formula; symmetry; functional; result
PdRhTe; Pnma, #62; DFT-r2SCAN; "elastic constant (C11) 207 GPa; elastic constant (C12) 92.2 GPa; elastic constant (C13) 122 GPa; elastic constant (C22) 171 GPa; elastic constant (C23) 143 GPa; elastic constant (C33) 209 GPa"
La2Sc2Pt2O; I4/mmm, #139; DFT-r2SCAN; "states at the Fermi level per eV per atom of its element (La 5d) 0.90; states at the Fermi level per eV per atom of its element (La 4f) 0.086; states at the Fermi level per eV per atom of its element (Sc 3d) 0.67; states at the Fermi level per eV per atom of its element (Pt 5d) 0.12; states at the Fermi level per eV per atom of its element (O 2p) 0.024"